{"formula": "ZrNiAs", "sg": "P-6m2", "xc": "r2SCAN", "R at λ = 450 nm [%]": 42, "R at λ = 550 nm [%]": 45, "R at λ = 633 nm [%]": 45, "R at λ = 650 nm [%]": 45}